Calculated properties

Cu3 Se2 Tl1 [C2/m] | r2SCAN+SOC (remark: The undoped crystal's own electrons and holes change the coefficient by 10 μV/K or more up to 10¹⁹ per cm³ at 300 K, up to 10²⁰ at 600 K and up to 10²⁰ at 900 K, and the second set's often at heavier doping and lower temperature too. Those values, of which some even have their sign reversed, hang on the gap, and on giving electrons and holes the same relaxation time. r2SCAN usually makes a gap too narrow. HSE06 gives these bands a gap of 0.62 eV) | smallest principal value of intrinsic σ/τ at 300 K: 0.042 ×10¹⁸ per Ω m s | smallest principal value of intrinsic σ/τ at 600 K: 0.78 ×10¹⁸ per Ω m s | smallest principal value of intrinsic σ/τ at 900 K: 2.9 ×10¹⁸ per Ω m s
F6 Rb1 Rh1 Zn1 [Imma] | r2SCAN | electron occupation of the 2p subshell per fluorine atom: 5.7 | normalized first moment of the occupied F 2p projected density of states about the VBM: -4.31 eV
Cs1 O2 P1 S1 [P-1], (100) surface plane, outermost layer O, subsurface CsS, from the bulk band edges | HSE06 | surface ionization energy: 6.59 eV
C4H14Cl2N2O [C2/c] | r2SCAN+rVV10 (remark: elastically unstable) | elastic modulus c11: 32.1 GPa | elastic modulus c12: 18.2 GPa | elastic modulus c13: 13.9 GPa | elastic modulus c22: 31.5 GPa | elastic modulus c23: 17.1 GPa | elastic modulus c33: 41.1 GPa
Mo1 Ta1 Zn4 [F-43m] | r2SCAN | atomic volume: 14.1 A^3/atom
Ba1 Br2 O6 [C2/c], hole transport | HSE06+SOC | maximum PF/τ at 300 K: 13 ×10¹⁰ W/(m K² s) | maximum PF/τ at 600 K: 17 ×10¹⁰ W/(m K² s) | maximum PF/τ at 900 K: 16 ×10¹⁰ W/(m K² s)
K1 O3 Te1 Tl1 [P-3] | r2SCAN | nearest-neighbour Te–O distance: 1.86 Å | nearest-neighbour K–O distance: 2.72 Å | nearest-neighbour Tl–O distance: 2.83 Å
Ba2 O5 Rb1 Ta1 [Immm] | r2SCANh | computed E_gap: 4.55 eV
Cu1 H12 I4 N4 [C2/m] | r2SCAN+rVV10 | crystal density: 3.39 g/cm3
tetragonal Mo5Si3 [I4/mcm] | r2SCAN | magnetization M: 0.00 Bohr magnetons per atom
1T-NbSe2 [P-3m1] | r2SCAN+rVV10 | elastic modulus c11: 140 GPa | elastic modulus c12: 30.6 GPa | elastic modulus c13: 14.8 GPa | elastic modulus c33: 49.4 GPa | elastic modulus c44: 15.9 GPa | elastic modulus c14: -6.3 GPa
D022 VAl3, +0.5% biaxial strain in the (110) plane | MACE-MPA-0 (machine-learned potential) | lowest q = 0 optical phonon frequency ν_opt (minus sign if imaginary): 192.1 cm^-1
TaNbNi6 [Pmm2] | r2SCAN | nearest-neighbour Ni–Ni distance: 2.49 Å | nearest-neighbour Nb–Ni distance: 2.53 Å | nearest-neighbour Ta–Ni distance: 2.53 Å
Ta2NbMo [P4/mmm] | r2SCAN (remark: metallic, and in good metals electrons carry most of the heat) | B/G ratio: 4.84 | longitudinal speed of sound: 4.52 km s⁻¹ | S-wave velocity V_S: 1.82 km s⁻¹ | average elastic wave velocity v_m: 2.06 km s⁻¹ | Debye temperature θ_D: 237 K | minimum lattice contribution to the thermal conductivity: 0.68 W m⁻¹ K⁻¹
As4 Cd1 Mg1 Sn2 [I-4] | HSE06 | computed E_gap: 0.84 eV
C1 Cs1 N1 S1 [Pnma] | r2SCAN+rVV10 and r2SCAN | frequency of the strongest IR mode: 2094 cm^-1 | maximum IR mode intensity: 464 km/mol | sum of IR intensities: 970 km/mol | ω_LO,max: 2112 cm^-1
As1 Ca4 N1 Se1 [I4mm], at 300 K | r2SCAN | median mean free path of heat-carrying phonons: 18 nm | median group velocity of heat-carrying phonons: 3.0 km s⁻¹ | median relaxation time of heat-carrying phonons: 6.5 ps
Ba3 Cu9 Zn2 [Immm] | r2SCAN | ε_2^inter(0.5 eV): 75 | ε_2^inter(0.75 eV): 49 | ε_2^inter(1 eV): 37 | ε_2^inter(1.25 eV): 27 | ε_2^inter(1.5 eV): 21 | ε_2^inter(2 eV): 10
Ag3 Au2 Sc2 [C2/m] | PET-MAD-S 1.6 (machine-learned potential) | arithmetic mean of the Voigt and Reuss shear moduli: 33.84 GPa | Hill-averaged Young's modulus: 90.55 GPa | ν_VRH: 0.338 | v_L (polycrystal): 3.628 km s⁻¹ | polycrystalline transverse sound velocity: 1.795 km s⁻¹ | Θ_D (elastic): 227.9 K
cubic perovskite SrSiO3, Co_Sr defect | r2SCAN with HSE06 band edges (remark: further charges may be stable) | no-phonon line energy for electron trapping by the defect in charge state +1: 3.66 eV | E_rel (e⁻ capture at q = +1): 1.70 eV | mean phonon energy ħω for electron capture at q = +1: 71 meV | lower limit on the Huang–Rhys factor for electron capture by a center of charge +1: 23.9 | emission maximum assuming radiative electron capture by a center of charge +1: 1.96 eV
hexagonal Ge2Sb2Te5 [P-3m1], start: HSE06 | G0W0@HSE06 with spin-orbit coupling | G0W0 class margin: 0.65 eV | signed inversion gap at the G0W0 level (negative when bands are inverted): -0.65 eV
Ga1 Ge2 Li1 Rh4 [P4/mmm] | r2SCAN | formation energy from the elements: -0.62 eV per atom
Ca1 Zn4 [I4/mmm] | r2SCAN | electron occupation of the 3d subshell per zinc atom: 10 | DOS-weighted average of E − E_F over occupied Zn 3d states: -7.65 eV
ordered SrIn2.5Ga1.5 [P-4m2] | r2SCAN | unscreened plasma frequency: 3.58 eV | Fermi-surface rms average of v_F: 8.11 ×10⁵ m/s | ρλ: 33.7 ×10⁻¹⁶ Ω m² | ħω_p,min: 2.03 eV | max. plasma freq.: 4.14 eV | resistivity scaling figure of merit ρλ for the best axis: 25.6 ×10⁻¹⁶ Ω m²
F1 N3 Pa2 [C2/m] | r2SCAN | VB1–VB2 splitting: 0.21 eV
Au1 In1 Ti1 [F-43m] | PET-OMAD-S+D3(BJ) (machine-learned potential) | v_L (polycrystal): 4.407 km s⁻¹ | polycrystalline transverse sound velocity: 2.273 km s⁻¹ | Θ_D (elastic): 280.6 K
Ga1 Ge2 Pt1 Sr1 [I-4m2] | r2SCAN | bare Drude plasma energy: 4.31 eV | smallest eigenvalue of the unscreened plasma frequency tensor: 3.15 eV | ħω of the lowest plasmon: 14.31 eV | LSPR quality factor −ε′/ε″ (λ = 633 nm): 0.05 | solar-weighted absorptance of an optically thick sample: 42 % | visible transmittance T_vis at a film thickness of 10 nm: 23 %
Bi3 Sr2 [Immm], on the lattice of Ba2Bi3 | r2SCAN | lowest q = 0 optical phonon frequency ν_opt (minus sign if imaginary): 45.82 cm^-1
Ba6 P1 Sb2 Se1 [P21/c] | r2SCAN+rVV10 | electron occupation of the 5p subshell per barium atom: 6.0 | DOS-weighted average of E − E_F over occupied Ba 5p states: -14.43 eV | electron occupation of the 5s subshell per antimony atom: 1.8 | DOS-weighted average of E − E_F over occupied Sb 5s states: -8.77 eV | electron occupation of the 5p subshell per antimony atom: 4.9 | DOS-weighted average of E − E_F over occupied Sb 5p states: -1.96 eV
F6 Li1 Sb1 [R-3] | r2SCAN (remark: without LO-TO splitting) | maximum zone-center phonon frequency (no LO-TO splitting): 644 cm^-1
Ba2 Ge1 Si1 Zn2 [P-6m2] | HSE06 | lowest q = 0 optical phonon frequency ν_opt (minus sign if imaginary): 66.08 cm^-1
Ag5HgCl12 [P-1] | r2SCAN+rVV10 shifted to the HSE06 gap | computed blueshift of the absorption onset from the bandgap: 0.02 eV | direct absorption edge (α = 10 μm⁻¹): 1.64 eV | linear absorption coefficient (direct transitions, 589 nm): 9.4 per μm | ideal solar cell efficiency η (thickness L = 0.5 μm, direct absorption): 31.9 %